Simulation summary

compound	space group	system	theory	RPBE ΔE_ads(*N) [eV]
orthorhombic EuRhIn	#62	(101) face	RPBE	0.28